Calculated properties

Task: estimate the DFT (r2SCAN) result for AsBiHf<sub>2</sub>Rh<sub>2</sub> in #6.
Answer: energy above hull 32 meV/atom, cohesive energy 5.67 eV/atom, density 11.69 g/cm³ and formation energy with spin-orbit coupling -0.850 eV/atom

Task: estimate the r²SCAN+rVV10 result for CsI<sub>6</sub>Rb<sub>2</sub>Sc in #146.
Answer: energy above hull 73 meV/atom, cohesive energy 3.11 eV/atom, density 3.76 g/cm³ and formation energy with spin-orbit coupling -1.558 eV/atom

Task: estimate the DFT (r2SCAN) result for aphthitalite (K<sub>3</sub>NaO<sub>8</sub>S<sub>2</sub>).
Answer: energy above hull 0.0 meV/atom, cohesive energy 4.34 eV/atom and density 2.73 g/cm³
In experiments on K3NaO8S2 (P-3m1), the density is 2.697 g/cm³ (glaserite).

Q: What does DFT (r2SCAN) give for Fr<sub>2</sub>O<sub>8</sub>P<sub>2</sub>Zr in #164?
A: The energy above hull is 0.0 meV/atom, the density is 4.82 g/cm³ and the formation energy with spin-orbit coupling is -2.790 eV/atom.

Q: What does r²SCAN+rVV10 give for Bi<sub>2</sub>GaRb<sub>3</sub> in #72?
A: The energy above hull is 30 meV/atom, the cohesive energy is 2.20 eV/atom, the density is 4.79 g/cm³ and the formation energy with spin-orbit coupling is -0.427 eV/atom.

Task: estimate the r²SCAN+U result for BiNiO<sub>3</sub> in #2.
Answer: energy above hull 26 meV/atom, density 8.87 g/cm³ and formation energy with spin-orbit coupling -1.094 eV/atom

Q: What does r²SCAN+rVV10 give for Ag<sub>3</sub>RbS<sub>4</sub>Zr in #215?
A: The energy above hull is 93 meV/atom, the cohesive energy is 4.05 eV/atom and the density is 4.17 g/cm³.

Q: What does r²SCAN+rVV10 give for Br<sub>6</sub>LuNa<sub>3</sub> in #163?
A: The energy above hull is 7 meV/atom, the cohesive energy is 3.59 eV/atom and the density is 4.02 g/cm³.

Q: What does r²SCAN+rVV10 give for Br<sub>6</sub>Cs<sub>2</sub>GaY in #14?
A: The energy above hull is 53 meV/atom, the cohesive energy is 3.61 eV/atom and the density is 4.04 g/cm³.

Task: estimate the DFT (r2SCAN) result for CoH<sub>6</sub>MgNa in #216.
Answer: energy above hull 0.0 meV/atom, cohesive energy 2.69 eV/atom and density 2.64 g/cm³

Q: What does r²SCAN+rVV10 give for C<sub>18</sub>F<sub>10</sub>S<sub>2</sub> in #2?
A: The energy above hull is 278 meV/atom, the cohesive energy is 5.70 eV/atom and the density is 2.21 g/cm³.

Task: estimate the r²SCAN+rVV10 result for Pb<sub>4</sub>PoS<sub>3</sub> in #38.
Answer: energy above hull 56 meV/atom, cohesive energy 3.54 eV/atom, density 8.12 g/cm³ and formation energy with spin-orbit coupling -0.414 eV/atom